According to rMS-RPBEl, the (100) ordered CdS0.5Se0.5 surface in Pmmn (3.9 Å film) has a surface EA of 3.9 eV.
At the hybrid DFT (HSE06) level, the (10-1) KHTeOF4 surface in P2_1 (2 F termination above Te, from the bulk band edges) shows a surface EA of 1.4 eV.
According to DFT-PBEsol, the (11-20) CdZn2Se2Te surface in P3m1 (4.2 Å film) has a surface EA of 3.4 eV.
At the DFT (r2SCAN) level, the (110) surface of Ba5Ru2O9(O2) in C2/c (Ba (out of Ba3Ru2) termination above O, half a layer of O, 2 O, Ba2Ru2 (out of Ba3Ru2) and 2 O, from the bulk band edges) shows a surface EA of 1.9 eV.